Calculated properties

| Formula | Space group | Method | EFM − E_AFM for the lowest antiparallel configuration (RPA) [meV per magnetic atom] |
|---|---|---|---|
| BiCoO3 | Pnma | derived from the RPA on the spins' coupling (on r²SCAN+U's orbitals) | 197 |
| CaVO₂ | R3̄m | derived from the RPA on the spins' coupling (on r²SCAN+U's orbitals) | 114 |